DFT results

With vdW-DF3-opt2, we obtain for cubic copper(I) tetracyanoborate in P4̄3m, cubic a theoretical widest gap near the Fermi level of 3.336 eV and a theoretical gap between filled and empty levels of 3.336 eV.
With r2SCAN meta-GGA, we obtain for tetragonal CuTi₂H₂ in I4/mmm, tetragonal a log moment slope with log volume of 4.78 and a hydrostatic bulk modulus of 144 GPa.
Calculations on tetragonal GaMn₄CrV₂ in I4/mmm, tetragonal with r2SCAN meta-GGA yield a largest atomic moment of 3.31 μB, a magnetisation of 0.53 T and a size of the spin polarisation at Fermi level of 96 %.
Calculations on monoclinic Hf₄Se₅S₃ in Pm, monoclinic with rVV10 yield a bulk modulus of 36 GPa.
With HSE06 hybrid DFT, we obtain for the hydrogen interstitial (Hᵢ) in orthorhombic Nb₂SrO₄ in Pbcm, orthorhombic a transition level above valence band (+1/-1) of 0.40 eV and a transition level below conduction band (+1/-1) of 1.49 eV.
With r2SCAN meta-GGA, we obtain for orthorhombic Ga₂Cu₃Y in Cmmm, orthorhombic an energy of formation of -0.42 eV/atom.
Calculations on hexagonal Nb₃ScS₆ in P6₃22, hexagonal with r2SCAN meta-GGA yield a mean electron mass of 0.95 m_e.
With r2SCAN meta-GGA, we obtain for rhombohedral InGeTe₂ in R3̄m, rhombohedral (+1% uniaxial strain along [1-100]) a density of states within about 0.2 eV of the Fermi level of 0.393 states/eV per atom, a mean Fermi velocity of 7.624 10⁵ m/s, an energy relative to the unstrained cell of 0.483 meV/atom and a uniaxial stress, positive in tension of 0.510 GPa.
With r2SCAN meta-GGA, we obtain for monoclinic PtPdF₅ in C2/c, monoclinic a states at the Fermi level per eV per atom of its element (Pd 4d) of 0.26, a states at the Fermi level per eV per atom of its element (Pt 5d) of 0.30 and a states at the Fermi level per eV per atom of its element (F 2p) of 0.045.
Calculations on tetragonal RhRuBa₂Ge₂ in P4̄m2, tetragonal with PET-OMat-S (machine-learned potential) yield an elastic constant C44 of 26.58 GPa, a Poisson's ratio (Hill average) of 0.210, a longitudinal speed of sound in a polycrystal of 3.590 km/s, a transverse speed of sound in a polycrystal of 2.174 km/s and an elastic Debye temperature of 235.6 K.
With DFT-LDA, we obtain for orthorhombic PdHf₂Si₂ in Immm, orthorhombic (at 4.5 GPa) a theoretical band gap of 0.00 eV.
Calculations on a neutral palladium vacancy (VPd) (site 2 of 5) in tetragonal Pd₁₄TiZr in P4/mmm, tetragonal (32-atom cell) with HSE06 hybrid DFT yield a density of states within about 0.4 eV of the Fermi level of 0.629 states/eV per atom.
Calculations on monoclinic anhydrous sodium thiosulfate in P2₁/c, monoclinic with r2SCAN meta-GGA yield a nearest neighbours (S–O) of 1.48 Å, a nearest neighbours (S–S) of 2.01 Å and a nearest neighbours (Na–O) of 2.34 Å.
Calculations on monoclinic Pd₂Ni₂Ti₂ZrAs₄ in Pm, monoclinic with r2SCAN meta-GGA yield a states at the Fermi level of 0.15 per eV per atom.
With r2SCAN with HSE06 band edges, we obtain for the 4H-SiC(0001)–Ti₂N interface (remark: this method failed its lab check) an electron barrier of 1.26 eV and a hole barrier of 1.88 eV.
Calculations on the hydrogen interstitial (Hᵢ) in monoclinic Bi₂O₆S in C2/c, monoclinic (in the growth that favours it most) with r2SCAN with HSE06 band edges yield a formation energy with Fermi level at valence band top (charge +1) of -1.13 eV and a formation energy with Fermi level at valence band top (charge -1) of 5.27 eV.
With r2SCAN meta-GGA, we obtain for orthorhombic Pt₃W in Pmmn, orthorhombic a field gradient Vzz (W) of 4.12 ×10²¹ V/m² and a field gradient's asymmetry (W) of 0.68.
With r2SCAN shifted to the HSE06 gap, we obtain for orthorhombic Sn₄AuRb₃ in Pmmn, orthorhombic a theoretical onset above band gap of 0.27 eV, an onset of direct absorption at 10 per μm of 1.35 eV, a direct absorption at 589 nm of 27 per μm and an efficiency of an ideal solar cell 0.5 μm thick by direct absorption of 23.6 %.
With r2SCAN meta-GGA, we obtain for monoclinic Ni₂CoCa₄C₅ in C2/m, monoclinic a nearest neighbours (C–C) of 1.29 Å, a nearest neighbours (Ni–C) of 1.79 Å, a nearest neighbours (Co–C) of 1.88 Å and a nearest neighbours (Ca–C) of 2.55 Å.
With r2SCAN+U+rVV10, we obtain for CsCuNiCl6 in C2 a magnetisation of 0.092 T.
With r2SCAN+rVV10, we obtain for monoclinic ZrAg₂F₇ in C2/c, monoclinic a shear modulus of 21 GPa and a Young's modulus of 58 GPa.
With r2SCAN meta-GGA, we obtain for orthorhombic PtNi in Pmc2₁, orthorhombic a volume of 13.2 Å³/atom.
Calculations on tetragonal SnRuY₂ in P4/mmm, tetragonal with r2SCAN meta-GGA yield a colour CIELAB (L*) of 78, a colour CIELAB (a*) of 0.00, a colour CIELAB (b*) of 3 and a colour CIELAB (C*) of 3.
With r2SCAN+rVV10, we obtain for monoclinic Bi₂La₆AsTe₃ in C2/m, monoclinic a shear modulus of 31.8 GPa, a Young's modulus of 80.8 GPa, a Poisson ratio of 0.27, a density of 6.97 g/cm³, a hydrostatic bulk modulus of 58.6 GPa and a universal anisotropy index of 2.1.
Calculations on La2Zn5Al in Cmcm with r2SCAN meta-GGA yield a field gradient Vzz (Al) of 0.51 ×10²¹ V/m², a field gradient's asymmetry (Al) of 0.29, a quadrupole coupling size (Al) of 1.80 MHz and a highest NQR line (Al) of 0.531 MHz.
With HSE06 hybrid DFT, we obtain for monoclinic VSr₂Cl₆ in P2₁/c, monoclinic a sizes of the largest moments within atomic spheres (V) of 2.46 μB.
With r2SCAN+rVV10 with HSE06 band edges, we obtain for F on I's site in BiI3 in P-31m (in equilibrium with the phases into which the crystal would decompose) (remark: further charges may be stable) a formation energy with Fermi level at valence band top (charge 0) of 0.59 eV.
With r2SCAN shifted to the HSE06 gap, we obtain for trigonal Pu₂PoO₆ in P3̄m1, trigonal a refractive index at 589 nm (across c) of 2.48 and a refractive index at 589 nm (along c) of 2.56.
Calculations on Pd5Pt4 in I4/mmm with r2SCAN meta-GGA yield an absorption of a small sphere in water (400 to 700 nm) of 13 μm²/μm³ and an absorption of a small sphere in water (700 to 1350 nm) of 1.8 μm²/μm³.
With r2SCAN+U, we obtain for orthorhombic NiNa₂O₂ in Cmc2₁, orthorhombic an elastic constant (C44) of 53.9 GPa, an elastic constant (C55) of 6.5 GPa and an elastic constant (C66) of 37.1 GPa.
Calculations on Mg2ZrIn3 in P4/mmm with r2SCAN meta-GGA yield an energy of formation of -0.20 eV/atom.
With r2SCAN meta-GGA, we obtain for orthorhombic PtRhRuTi in Pmmm, orthorhombic a resistivity times mean free path along worst axis of 8.11 ×10⁻¹⁶ Ω m².